Calculated properties

NSe2 [Im-3, No. 204] | r2SCAN+D3(BJ) | unit-cell volume 832.9 Å³ | number of atoms in the cell 36 | volume per atom 23.14 Å³
Cr3Si-type V3Pt | SevenNet-l3i5 (machine-learned potential) | unit-cell volume 111.7 Å³ | number of formula units Z 2
SnSiO4 [Pmn21, No. 31] | DFT (PBEsol) | volume of the conventional unit cell 119.2 Å³ | number of formula units Z 2
Pb2SnSe4 (lead tin selenide) [Ama2, No. 40] | MACE-MPA-0 (machine-learned potential) | unit cell volume 869.7 Å³ | number of atoms in the cell 28
YScIn2N4 (yttrium scandium indium nitride) [P2/m, No. 10] | DFT (LDA) | volume of the unit cell 98.85 Å³ | number of formula units Z 1
Ba2LaVO6 (barium lanthanum vanadium oxide) [I4/m, No. 87] | DFT (PBEsol) | unit-cell volume 298.9 Å³ | number of atoms in the cell 20
Sr4SbAsI2 [P2/m, No. 10] | r2SCAN+rVV10 | cell volume V 299.0 Å³ | number of formula units Z 1
Cs2CaCl2I2 [I4/mmm, No. 139] | r2SCAN+D3(BJ)-ATM+SOC | cell volume (14 atoms) 564.2 Å³